Simulation summary

TiIrRhSn [I-4m2] | PET-MAD-S 1.6 (machine-learned potential) | cell volume 125.6 Å³ | number of atoms in the cell 8
Cu3MnO6 [P21/c, #14] | r²SCAN+U | volume of the unit cell (Z = 2) 193.0 Å³
CoZn6Pd [P4/mmm, #123] | PET-MAD-S 1.6 (machine-learned potential) | unit cell volume 105.3 Å³ | number of formula units Z 1
Rb2AcPuO6 [Fm-3m, #225] | r²SCAN+U | unit cell volume 716.8 Å³ | number of formula units Z 4